DFT results

- rhombohedral Li3In3W2O12 (space group R3): DFT (r2SCAN) conventional cell volume (hexagonal axes) 669.6 Å³, number of formula units Z 3, volume per atom 11.16 Å³
- monoclinic Lu2AgLiS4 (space group Pm): RPBE conventional cell volume (Z = 1) 185.4 Å³
- Au3SnSb2 (space group Fmmm): HISS conventional cell volume (24 atoms) 554.6 Å³
- rhombohedral CdPoO3 (space group R3c): DFT (r2SCAN) conventional cell volume (hexagonal axes) 449.7 Å³, number of atoms in the cell 30
- tetragonal CrNbN (space group P4/nmm): r²SCAN+rVV10 conventional cell volume (6 atoms) 67.26 Å³
- rhombohedral cadmium chloride (space group R-3m): PBE+D3 conventional cell volume (hexagonal axes) 228.4 Å³, number of formula units Z 3
- rhombohedral Zr2NiCuInSn (space group R3m): DFT (LDA) conventional cell volume (hexagonal axes) 332.5 Å³, number of formula units Z 3, volume per atom 18.47 Å³
- monoclinic Nb7Ir22Zn7 (space group C2/m): DFT (r2SCAN) conventional cell volume (Z = 4) 2112 Å³, volume per atom 14.67 Å³
- monoclinic zirconium monogermanide (space group P21/m): hybrid DFT (HSE06) conventional cell volume (Z = 2) 74.25 Å³
- CaCd4Zn2 (space group I4/mmm): MACE-MPA-0 (machine-learned potential) conventional cell volume (Z = 2) 304.3 Å³, volume per atom 21.74 Å³
- trigonal OsBeSi (space group P3112): DFT (r2SCAN) conventional cell volume 102.0 Å³, number of atoms in the cell 9
- MgInF3 (space group C2/m): r²SCAN+rVV10 conventional cell volume (Z = 4) 316.6 Å³